| crystal | space group | method | volume [Å³/atom] |
|---|---|---|---|
| Ge$_{4}$HgTe$_{5}$ | No. 156 | r2SCAN+rVV10 | 28.2 |
| Br$_{8}$Pb$_{2}$Tl$_{3}$ | No. 12 | r2SCAN+rVV10 | 35.6 |